Boltzmann equation in r²SCAN+U, with Cd's mass set to 24.3 predicts that Ni2CdO4 (I41/amd) (temperature: 300, mass of: Cd, mass: 24.3) has a r2SCAN+U BTE mode-averaged phonon linewidth normalized by frequency at room temperature with mass substitution on one element of 1.57 %, an interband tunnelling share of the lattice thermal conductivity at room temperature (Boltzmann equation, r²SCAN+U, modified mass for one element) of 4.75 %, a τ_4ph⁻¹/τ_tot⁻¹ of heat-carrying modes (300 K, BTE, r²SCAN+U, modified mass for one element) of 3.2 % and a mean free path above which phonons carry half of the heat at room temperature (Boltzmann transport equation, r²SCAN+U, altered mass for one element) of 34.3 nm.